{"compound": "KSr₃RhO₆", "space_group": "R3̄c", "method": "r2SCAN", "electron mass (in the ab plane) [m_e]": 7.5, "electron mass (along c) [m_e]": 18}
{"compound": "BiTaW₂O₁₀", "space_group": "Amm2", "method": "r2SCAN", "electron mass (along a) [m_e]": 0.30, "electron mass (along b) [m_e]": 0.64, "electron mass (along c) [m_e]": 1.5}
{"compound": "C₇H₆N₄O₄", "space_group": "P1̄", "method": "r2SCAN+rVV10", "electron mass (at 28° from a) [m_e]": 2.4, "electron mass (at 18° from [111]) [m_e]": 5.1, "electron mass (at 2° from [11−1]) [m_e]": 11}
{"compound": "AgCrSe2", "space_group": "R-3m", "method": "r2SCAN", "electron mass (in the ab plane) [m_e]": 0.53, "electron mass (along c) [m_e]": 1.3}
{"compound": "olivine LiFeAsO4", "space_group": "Pnma", "method": "r2SCAN+U", "electron mass (along c) [m_e]": 0.45, "electron mass (along a) [m_e]": 0.48, "electron mass (along b) [m_e]": 0.52}
{"compound": "Cs₃LaPu₂Te₆", "space_group": "C2/m", "method": "r2SCAN+rVV10", "electron mass (along a) [m_e]": 16, "electron mass (along b) [m_e]": 24}
{"compound": "Ba₂Ca₂Sb₂S", "space_group": "I4/mmm", "method": "r2SCAN+rVV10", "electron mass (in the ab plane) [m_e]": 0.20, "electron mass (along c) [m_e]": 1.3}
{"compound": "NaCr3Se3", "space_group": "P63/m", "method": "r2SCAN", "electron mass (in the ab plane) [m_e]": 3.6, "electron mass (along c) [m_e]": 0.39}
{"compound": "K₃Pu₂SbTe₆", "space_group": "C2/m", "method": "r2SCAN+rVV10", "electron mass (along b) [m_e]": 8.0, "electron mass (along a) [m_e]": 23}
{"compound": "AcGeSbO₆", "space_group": "P3̄1c", "method": "r2SCAN", "electron mass (in the ab plane) [m_e]": 0.39, "electron mass (along c) [m_e]": 0.46}
{"compound": "FrAm(SO₄)₂", "space_group": "P1̄", "method": "r2SCAN", "electron mass (at 9° from the normal to the bc plane) [m_e]": 39, "electron mass (at 9° from b) [m_e]": 42}
{"compound": "Na3NpHf2N6", "space_group": "C2/m", "method": "r2SCAN", "electron mass (at 11° from c) [m_e]": 11, "electron mass (at 11° from the normal to the bc plane) [m_e]": 27, "electron mass (along b) [m_e]": 33}
{"compound": "Ba₂GaGeP", "space_group": "P2₁/m", "method": "r2SCAN+rVV10", "electron mass (along b) [m_e]": 0.31, "electron mass (at 10° from [101]) [m_e]": 0.40, "electron mass (at 4° from [10−1]) [m_e]": 1.7}
{"compound": "AuSO4", "space_group": "C2/c", "method": "r2SCAN", "electron mass (at 7° from c) [m_e]": 9.9, "electron mass (at 7° from the normal to the bc plane) [m_e]": 22, "electron mass (along b) [m_e]": 29}
{"compound": "MoF4", "space_group": "P1", "method": "r2SCAN+U+rVV10", "electron mass (along b) [m_e]": 3.6}
{"compound": "KVTeO₅", "space_group": "P2₁/c", "method": "r2SCAN", "electron mass (at 9° from the normal to the ab plane) [m_e]": 2.2, "electron mass (at 9° from a) [m_e]": 8.5, "electron mass (along b) [m_e]": 21}
{"compound": "BaAgTeBr", "space_group": "P4/nmm", "method": "r2SCAN+rVV10", "electron mass (in the ab plane) [m_e]": 0.25, "electron mass (along c) [m_e]": 0.80}
{"compound": "sodium zinc phosphate", "space_group": "P2₁/c", "method": "r2SCAN", "electron mass (at 12° from the normal to the bc plane) [m_e]": 0.49, "electron mass (along b) [m_e]": 0.50, "electron mass (at 12° from c) [m_e]": 0.52}
{"compound": "Cs₂Y₂PuS₆", "space_group": "C2/m", "method": "r2SCAN+rVV10", "electron mass (along a) [m_e]": 24}
{"compound": "SrCaMnS₃", "space_group": "Pnma", "method": "r2SCAN", "electron mass (along b) [m_e]": 0.51, "electron mass (along a) [m_e]": 0.88, "electron mass (along c) [m_e]": 1.1}
{"compound": "BiAl(BO₃)₂", "space_group": "C2", "method": "r2SCAN", "electron mass (at 3° from the normal to the ab plane) [m_e]": 0.68, "electron mass (at 3° from a) [m_e]": 0.92, "electron mass (along b) [m_e]": 1.1}
{"compound": "brannerite-type magnesium metavanadate", "method": "r2SCAN+rVV10", "electron mass (along b) [m_e]": 1.2, "electron mass (along a) [m_e]": 4.5, "electron mass (normal to the ab plane) [m_e]": 44}
{"compound": "Ag₂P₂O₅F₂", "space_group": "C2/c", "method": "r2SCAN+rVV10", "electron mass (at 10° from c) [m_e]": 0.46, "electron mass (at 10° from the normal to the bc plane) [m_e]": 0.50, "electron mass (along b) [m_e]": 0.54}
{"compound": "Rb₄MnSbCl₁₂", "space_group": "P4/mmm", "method": "r2SCAN+U+rVV10", "electron mass (in the ab plane) [m_e]": 1.1, "electron mass (along c) [m_e]": 2.0}